Calculations on AgMnInCl6 (P42nm) with r2SCAN+U yield a Bader partial charge averaged over Ag sites of 0.65 e, a Bader partial charge averaged over Mn sites of 1.48 e, a Bader partial charge averaged over In sites of 1.76 e and a Bader partial charge averaged over Cl sites of -0.65 e.
With r²SCAN, we obtain for Hf4VN4 (I4/m) a Bader partial charge averaged over Hf sites of 1.81 e, a Bader partial charge averaged over V sites of 0.67 e and a Bader partial charge averaged over N sites of -1.98 e.
Calculations on RbHg5Br11 (C2/m) with r2SCAN+rVV10 yield a Bader partial charge averaged over Rb sites of 0.87 e, a Bader partial charge averaged over Hg sites of 0.71 e and a Bader partial charge averaged over Br sites of -0.40 e.
Calculations on Mg3Al2 (Cmmm) with r²SCAN yield a Bader partial charge averaged over Mg sites of 1.04 e and a Bader partial charge averaged over Al sites of -1.56 e.
Calculations on Sn3PoSe8 (R-3m) with r2SCAN+rVV10 yield a Bader partial charge averaged over Sn sites of 1.36 e, a Bader partial charge averaged over Po sites of 1.16 e and a Bader partial charge averaged over Se sites of -0.65 e.
Calculations on ScHf2Zr (Imm2) with r²SCAN yield a Bader partial charge averaged over Sc sites of 1.17 e, a Bader partial charge averaged over Hf sites of -0.54 e and a Bader partial charge averaged over Zr sites of -0.10 e.
Calculations on V2Cu3Ga8 (I-43d) with r²SCAN yield a Bader partial charge averaged over V sites of 0.77 e, a Bader partial charge averaged over Cu sites of -0.25 e and a Bader partial charge averaged over Ga sites of -0.10 e.
Calculations on Lu2BiO2 (I4/mmm) with r²SCAN yield a Bader partial charge averaged over Lu sites of 2.04 e, a Bader partial charge averaged over Bi sites of -1.23 e and a Bader partial charge averaged over O sites of -1.43 e.
Calculations on Ti5RuPd4 (P4/mmm) with r²SCAN yield a Bader partial charge averaged over Ti sites of 1.35 e, a Bader partial charge averaged over Ru sites of -1.54 e and a Bader partial charge averaged over Pd sites of -1.30 e.
With r²SCAN, we obtain for Sr2CaAu4Al3 (P-4m2) a Bader partial charge averaged over Sr sites of 1.42 e, a Bader partial charge averaged over Ca sites of 1.31 e, a Bader partial charge averaged over Au sites of -1.96 e and a Bader partial charge averaged over Al sites of 1.23 e.
Calculations on Mg2Ni21B6 (Fm-3m) with r²SCAN yield a Bader partial charge averaged over Mg sites of 1.61 e, a Bader partial charge averaged over Ni sites of -0.07 e and a Bader partial charge averaged over B sites of -0.29 e.
With r²SCAN, we obtain for scandium sesquiselenide (P-31c) a Bader partial charge averaged over Sc sites of 1.81 e and a Bader partial charge averaged over Se sites of -1.21 e.
With r2SCAN+rVV10, we obtain for Rb3Ho2YS6 (C2/m) a Bader partial charge averaged over Rb sites of 0.80 e, a Bader partial charge averaged over Ho sites of 1.98 e, a Bader partial charge averaged over Y sites of 2.04 e and a Bader partial charge averaged over S sites of -1.40 e.
Calculations on Rb2KAlH6 (Fm-3m) with r²SCAN yield a Bader partial charge averaged over Rb sites of 0.81 e, a Bader partial charge averaged over K sites of 0.77 e, a Bader partial charge averaged over Al sites of 2.35 e and a Bader partial charge averaged over H sites of -0.79 e.
With r²SCAN, we obtain for La12Co6Au (Im-3) a Bader partial charge averaged over La sites of 0.85 e, a Bader partial charge averaged over Co sites of -1.31 e and a Bader partial charge averaged over Au sites of -1.81 e.
Calculations on K2CuF8 (C2/m) with r²SCAN yield a Bader partial charge averaged over K sites of 0.92 e, a Bader partial charge averaged over Cu sites of 1.82 e and a Bader partial charge averaged over F sites of -0.46 e.
Calculations on Y6C2NTe3 (C2/m) with r²SCAN yield a Bader partial charge averaged over Y sites of 1.79 e, a Bader partial charge averaged over C sites of -2.35 e, a Bader partial charge averaged over N sites of -2.02 e and a Bader partial charge averaged over Te sites of -1.35 e.
With r²SCAN, we obtain for Ti5In (Cmmm) a Bader partial charge averaged over In sites of -1.64 e.
Calculations on C15 SrPd2 with r²SCAN yield a Bader partial charge averaged over Sr sites of 1.33 e and a Bader partial charge averaged over Pd sites of -0.66 e.
With r2SCAN+rVV10, we obtain for CF4 (C2/c) a Bader partial charge averaged over C sites of 2.66 e and a Bader partial charge averaged over F sites of -0.67 e.
With r²SCAN, we obtain for Nd2Co3Ge5 (Ibam) a Bader partial charge averaged over Nd sites of 1.53 e, a Bader partial charge averaged over Co sites of -0.36 e and a Bader partial charge averaged over Ge sites of -0.40 e.
With r²SCAN, we obtain for Ti4InC2S (P-6m2) a Bader partial charge averaged over Ti sites of 1.57 e, a Bader partial charge averaged over In sites of -0.82 e, a Bader partial charge averaged over C sites of -2.08 e and a Bader partial charge averaged over S sites of -1.29 e.
Calculations on La2AuN (Pnma) with r2SCAN+rVV10 yield a Bader partial charge averaged over La sites of 1.62 e, a Bader partial charge averaged over Au sites of -1.52 e and a Bader partial charge averaged over N sites of -1.72 e.
Calculations on C14H18Cl4MoN2 (C2/m) with r2SCAN+rVV10 yield a Bader partial charge averaged over N sites of -1.36 e, a Bader partial charge averaged over H sites of 0.06 e, a Bader partial charge averaged over Mo sites of 2.02 e, a Bader partial charge averaged over C sites of 0.14 e and a Bader partial charge averaged over Cl sites of -0.57 e.